[r2SCAN] CdTe: cell volume V (8 atoms) = 282.0 Å³
[PBEsol] Al4CuAgNi (Pm, monoclinic): cell volume V (Z = 2) = 198.5 Å³
[SG4] Au4SnSiBi4 (Pm, monoclinic): cell volume V = 248.2 Å³, number of atoms in the cell = 10, volume per atom = 24.82 Å³
[r²SCAN+rVV10] SnCa2Te3 (P-3m1, trigonal): cell volume V (Z = 1) = 193.3 Å³